compound	symmetry	functional	unit cell volume (Z = 1) [Å³]
In2NAs	P-4m2	PBEsol	84.56